First-principles data

With r²SCAN, we obtain for IrLi<sub>4</sub>O<sub>6</sub>Sn (C2) a nearest-neighbour Ir–O distance of 1.98 Å, a nearest-neighbour Li–O distance of 2.03 Å and a nearest-neighbour Sn–O distance of 2.06 Å.

With r²SCAN, we obtain for ScMgNi2 (P4/mmm) a L* value of 72, a CIELAB red-green coordinate a* of 8, a colour coordinate b* of 2 and a chroma (C*<sub>ab</sub>) of 8.